With r²SCAN, from the Fermi surface, we obtain for B4Ti3 in Immm a mean plasma frequency of 4.02 eV.